First-principles data

## YLa2P3 (P-3m1, No. 164)
r2SCAN+rVV10 results
elastic constant C11: 147 GPa
elastic constant C12: 42.4 GPa
elastic constant C13: 55.6 GPa
elastic constant C33: 137 GPa
elastic constant C44: 66.0 GPa
elastic constant C14: 18.3 GPa